zinc-blende cadmium(II) selenide (CdSe) (space group F-43m, no. 216) / DFT-PBEsol / coefficient of linear expansion at 300 K averaged over the three principal axes: 3.612 10⁻⁶/K / Grüneisen γ(300 K): 0.403 / isobaric heat capacity at 300 K: 48.18 J/(mol K) / entropy at 298.15 K: 86.26 J/(mol K); vs experiment: CdSe (P63mc): linear thermal expansion coefficient 3.8 10⁻⁶/K (300 K), heat capacity 11.8 cal/(mol K); CdSe (hexagonal, P63mc): standard entropy 83.3 J/(mol K) (298 K)